When Cu1 Sc1 Si1 (space group P-62m) is calculated with r²SCAN, the cell volume (Z = 3) is 138.8 Å³. We ran GGA-PBEsol on Ba2SrCaTe4 (space group P2/m) and found that its unit cell volume (8 atoms) is 301.3 Å³. We ran r²SCAN+rVV10 on As1 Cl3 Tl6 (space group R-3c) and found that its volume of the conventional unit cell (hexagonal axes, Z = 6) is 1931 Å³. We ran r²SCAN+rVV10 on Br3 Na1 Sn1 (space group R-3) and found that its unit cell volume (hexagonal axes, Z = 6) is 977.1 Å³ and its volume per atom is 32.57 Å³. When C1 Hf2 P1 Zr1 (space group R3m) is calculated with PET-MAD-S 1.6 (machine-learned potential), the unit-cell volume (hexagonal axes, 15 atoms) is 259.9 Å³. When In1 La2 Pt4 Zn3 (space group P-4m2) is calculated with r²SCAN, the cell volume is 199.7 Å³ and the number of formula units Z is 1. We ran r²SCAN on Mo8 O10 Zn1 (space group I4_1md) and found that its unit cell volume (76 atoms) is 862.6 Å³. We ran SevenNet-0 (machine-learned potential) on Ca1 Nb2 O6 Sr1 (space group P4/mmm) and found that its unit cell volume is 134.7 Å³ and its number of formula units Z is 1. We ran r²SCAN on VWSi2 (space group P2/m) and found that its unit cell volume (56 atoms) is 766.1 Å³ and its volume per atom is 13.68 Å³. We ran MACE-MPA-0 (machine-learned potential) on Ba3SrO4 (space group Cmmm) and found that its cell volume (16 atoms) is 332.3 Å³. We ran AM05 on In1 La1 Mg1 Sc1 (space group F-43m) and found that its cell volume V (Z = 4) is 412.3 Å³. We ran LAK on quartz (SiO2) (space group P3_221) and found that its unit cell volume is 112.2 Å³ and its number of atoms in the cell is 9. When Bi1 K1 O6 Sn2 (space group Fm-3m) is calculated with r²SCAN, the volume of the unit cell (Z = 4) is 528.9 Å³. When calcite-type GaBO3 (space group R-3c) is calculated with r²SCAN, the unit cell volume (hexagonal axes, 30 atoms) is 257.1 Å³ and the volume per atom is 8.569 Å³. When Ni8 O16 Ti1 Zn7 (space group R-3m) is calculated with r²SCAN+U, the cell volume (hexagonal axes, Z = 3) is 916.8 Å³. We ran SevenNet-l3i5 (machine-learned potential) on Co3 Ge3 Pd1 Si1 (space group Cm) and found that its unit cell volume is 222.4 Å³ and its number of atoms in the cell is 16. When Ge1 Se4 Sn1 (space group I-4) is calculated with r²SCAN+rVV10, the cell volume V is 348.2 Å³ and the number of formula units Z is 2. When kotulskite (PdTe) is calculated with GGA-PBEsol, the unit-cell volume is 84.05 Å³ and the number of formula units Z is 2. When 3R-CuInO2 is calculated with r²SCAN, the unit-cell volume (hexagonal axes, 12 atoms) is 165.1 Å³. We ran HSE06 on Al1 In1 O3 (space group P6_3/mmc) and found that its unit-cell volume is 108.2 Å³ and its number of formula units Z is 2. When H4 Si1 (space group I-43m) is calculated with PET-OMat-S+D3(BJ) (machine-learned potential), the volume of the unit cell is 125.1 Å³ and the number of formula units Z is 2. We ran LDA on Bi1 Ge1 S4 Sb1 (space group I-4m2) and found that its volume of the conventional unit cell (Z = 2) is 318.5 Å³. We ran r²SCAN+rVV10 on BiTi2O6 (space group P-1) and found that its cell volume (18 atoms) is 220.3 Å³ and its volume per atom is 12.24 Å³. When As2 S2 Te1 (space group R3m) is calculated with vdW-DF2, the volume of the unit cell (hexagonal axes) is 391.5 Å³, the number of atoms in the cell is 15 and the volume per atom is 26.10 Å³. When H1 N1 Sr2 (space group R-3m) is calculated with LDA, the volume of the unit cell (hexagonal axes) is 222.7 Å³ and the number of formula units Z is 3. We ran HSEsol on Hf1 Mo2 Si6 (space group C222) and found that its unit cell volume (18 atoms) is 249.1 Å³ and its volume per atom is 13.84 Å³. We ran r²SCAN on Al1 Eu1 F6 Li1 (space group F-43m) and found that its cell volume V is 434.5 Å³ and its number of atoms in the cell is 36. We ran GGA-PBEsol on cubic Laves phase LaAl2 (space group Fd-3m) and found that its cell volume V is 523.7 Å³, its number of atoms in the cell is 24 and its volume per atom is 21.82 Å³. When HfS2 (space group Fd-3m) is calculated with r²SCAN+D4, the volume of the conventional unit cell (48 atoms) is 1097 Å³ and the volume per atom is 22.85 Å³. We ran GGA-PBEsol on chalcopyrite CuGaSe2 and found that its cell volume V (Z = 4) is 344.4 Å³. When C1 N1 Nb1 Ta1 (space group P6_3mc) is calculated with HSE06, the volume of the unit cell (8 atoms) is 88.03 Å³ and the volume per atom is 11.00 Å³. When La4 O12 Si3 (space group R-3m) is calculated with r²SCAN, the cell volume (hexagonal axes) is 618.8 Å³, the number of atoms in the cell is 57 and the volume per atom is 10.86 Å³.